Formula	Symmetry	System	Method	δ(Os) relative to the ¹⁸⁹Ir source [mm/s]
Na₂O₇Os	P2₁	189Os Mössbauer resonance	r2SCAN	-3.22
NiO₆OsRa	P312	189Os Mössbauer resonance	r2SCAN	-2.50
OsBr6Cl	C2/c	189Os Mössbauer spectrum	r2SCAN+rVV10	0.44
NaLiOsBr6	P-31c	189Os Mössbauer spectrum	r2SCAN+rVV10	1.11